Calculated properties

DFT (PBEsol) run on InGa2Al2N5 (R3m, No. 160) finished: cell volume V (hexagonal axes) = 353.7 Å³, number of formula units Z = 3
r2SCAN meta-GGA run on Mo2WO9 (Cmmm, No. 65) finished: unit cell volume (24 atoms) = 357.5 Å³, volume per atom = 14.89 Å³
GFN1-xTB (tight binding) run on spinel ZnGa2O4 finished: cell volume V = 654.4 Å³, number of formula units Z = 8, volume per atom = 11.69 Å³
DFT (PBEsol) run on Ti2CO (R-3m, No. 166) finished: cell volume V (hexagonal axes) = 117.8 Å³, number of atoms in the cell = 12, volume per atom = 9.814 Å³
AM05 run on sinoite (Si2ON2) finished: unit cell volume (20 atoms) = 240.4 Å³
rigid-ion Morse (force field) run on GeSi3O8 (Immm) finished: unit cell volume = 206.9 Å³, number of atoms in the cell = 24
DFT-LDA run on Fe (I4/mmm) (remark: doubtful) finished: unit cell volume (2 atoms) = 19.17 Å³
r2SCAN meta-GGA run on rock-salt ZrC (Fm-3m, No. 225) finished: volume of the conventional unit cell = 104.7 Å³, number of atoms in the cell = 8
DFT-LDA run on RuNiSi (F-43m, No. 216) finished: volume of the conventional unit cell (Z = 4) = 158.6 Å³
r2SCAN meta-GGA run on Cd2OS (I-42d) finished: unit cell volume (16 atoms) = 324.3 Å³
DFT-LDA run on SnSi5C4Ge2 (R3, No. 146) finished: unit-cell volume (hexagonal axes) = 508.6 Å³, number of formula units Z = 3
PET-OMat-S (machine-learned potential) run on NiAg3Al3 (R3m, No. 160) finished: unit cell volume (hexagonal axes) = 335.2 Å³, number of formula units Z = 3